Simulation summary

* Ba$_{2}$CaIn$_{2}$P$_{4}$ [C2/m, monoclinic]: r2SCAN+rVV10 volume of the conventional unit cell (18 atoms) 482.0 Å³
* perovskite MgNi$_{3}$C: optB88-vdW volume of the conventional unit cell 55.55 Å³, number of atoms in the cell 5, volume per atom 11.11 Å³
* tetragonal silver gallium sulfide: mBEEF unit cell volume (16 atoms) 349.3 Å³, volume per atom 21.83 Å³
* Sn3Ge3N8 [P-6]: r²SCAN volume of the conventional unit cell 200.1 Å³, number of atoms in the cell 14, volume per atom 14.29 Å³
* LaPtGe [P63/mmc]: r²SCAN conventional cell volume 138.0 Å³, number of formula units Z 2, volume per atom 23.00 Å³
* CdSnN2 [R-3m]: AM05 unit cell volume (hexagonal axes) 152.3 Å³, number of formula units Z 3
* LaCuSnS$_{3}$ [P2$_{1}$/m, monoclinic]: PET-OMAD-S (machine-learned potential) cell volume 269.1 Å³, number of formula units Z 2
* Mg$_{7}$Sn [Fm$\bar{3}$m, cubic]: r2SCAN+D3(BJ)+SOC cell volume (32 atoms) 705.1 Å³
* CaMg$_{2}$Tl$_{4}$Al$_{2}$ [C2/m, monoclinic]: GGA-PBEsol unit cell volume 433.1 Å³, number of formula units Z 2
* BaSbAs [P2$_{1}$/m, monoclinic]: PET-MAD-S 1.6 (machine-learned potential) conventional cell volume 196.2 Å³, number of atoms in the cell 6
* InScAl$_{2}$O$_{6}$ [P2$_{1}$/c, monoclinic]: MACE-MPA-0 (machine-learned potential) conventional cell volume 224.3 Å³, number of atoms in the cell 20
* Sr$_{2}$AgGe$_{2}$ [C2/m, monoclinic]: r²SCAN cell volume V (Z = 4) 534.6 Å³
* SrSi$_{2}$S$_{5}$ [I$\bar{4}$2d, tetragonal]: r²SCAN unit cell volume 1524 Å³, number of formula units Z 8
* NbTaW2 [P4/mmm]: PW91 cell volume V 67.91 Å³, number of atoms in the cell 4, volume per atom 16.98 Å³
* Ti2NbN4 [P-3m1]: r²SCAN volume of the unit cell 69.23 Å³, number of formula units Z 1
* AsSe$_{2}$S$_{3}$F [P1, triclinic]: r2SCAN+D3(BJ) unit-cell volume (Z = 1) 169.8 Å³